Calculated properties

Within r2SCAN meta-GGA, a (0001)-oriented surface of KV₃S₆ in P6̄2m is found to have a surface ionization energy of 2.05 eV. Fr₂NaAl₃F₁₂ in R3̄m was studied in r2SCAN meta-GGA, where its minimum Al–F interatomic distance equals 1.76 Å, its minimum Na–F interatomic distance equals 2.28 Å and its minimum Fr–F interatomic distance equals 3.09 Å. Within r²SCAN+rVV10, RbLaSe₂(101̄4) [R3̄m] with a CoSb₃(110) [Im3̄] overlayer is found to have a shortest film–substrate distance of 2.31 Å. BaCaSn in Pnma was studied in r2SCAN meta-GGA, where its shear modulus μ equals 19.6 GPa, its modulus of elasticity equals 48.2 GPa, its Poisson's ratio equals 0.23, its D_calc equals 4.30 g/cc, its bulk modulus B equals 29.5 GPa and its universal elastic anisotropy (AU) equals 0.31. Mn₄FeZnN₂ in P6̄m2 was studied in r2SCAN meta-GGA, where its Mn 3d electron count per atom (filled states) equals 5.5, its EF-referenced center of mass of the occupied Mn 3d partial DOS equals -3.13 eV, its Fe 3d electron count per atom (filled states) equals 6.6, its EF-referenced center of mass of the occupied Fe 3d partial DOS equals -2.84 eV, its Zn 3d electron count per atom (filled states) equals 10 and its EF-referenced center of mass of the occupied Zn 3d partial DOS equals -7.60 eV. Y₃Co₇Pt₂ in R3̄m was studied in HSE06 hybrid DFT, where its D(E) averaged from about 0.4 eV below to about 0.4 eV above EF equals 0.347 states/eV per atom, its degree of spin polarisation around EF equals 3.83 % and its largest single-site spin moment (m_max) equals 2.104 μB. Within r2SCAN meta-GGA, Ni₁₂GaSb₃ in P4/mmm is found to have a ρλ figure of merit along the worst transport axis of 34.0 ×10⁻¹⁶ Ω m². Within r2SCAN meta-GGA, a (112̄2)-oriented surface of LuCo₃Be₂ in P6/mmm is found to have a work function φ of 4.09 eV. RbAuF₆ in R3̄ was studied in r2SCAN meta-GGA, where its elastic stiffness constant C15 equals -0.4 GPa. Within r²SCAN+rVV10, I4/mcm Fe2B(101) on Pnma Ca2GeO4(100) (remark: this method failed a lab check: work of separation) is found to have a W_sep of 1.20 J/m². B1 TiC was studied in vdW-DF-cx, where its C33 equals 555 GPa, its C44 equals 171 GPa and its C66 equals 171 GPa. Experiment gives TiC (Fm-3m) a C44 of 178 GPa (halite, single crystal). Within r2SCAN meta-GGA, CeY₃N₄ in P2/c is found to have a magnetic moment of 0.00 μ_B/atom.